First-principles data

PBE against the same mixture run on Y3Pd4Si4 (No. 71), compare: mixture finished: energy in PBE above the mixture of its competing phases = 27 meV per atom
PBE against the same mixture run on ordered Ge0.5Si0.5O2 (No. 146), compare: mixture finished: energy in PBE above the mixture of its competing phases = 9 meV per atom
PBE against the same mixture run on Ru2As (Pnma), compare: mixture finished: energy in PBE above the mixture of its competing phases = 135 meV per atom
PBE against the same mixture run on YB12 (yttrium dodecaboride) (No. 225), compare: mixture finished: energy in PBE above the mixture of its competing phases = -19 meV per atom
PBE against the same mixture run on Ti4O5 (No. 87), compare: mixture finished: energy in PBE above the mixture of its competing phases = 42 meV per atom